DFT results

BaSr3Mg8N8 (101) (space group P2/m) / band alignment in G0W0 (on r2SCAN's bands) (remark: from the mean of two faces 0.3 eV apart) / surface ionisation energy by G0W0 3.82 eV / surface electron affinity by G0W0 at the most stable face 0.98 eV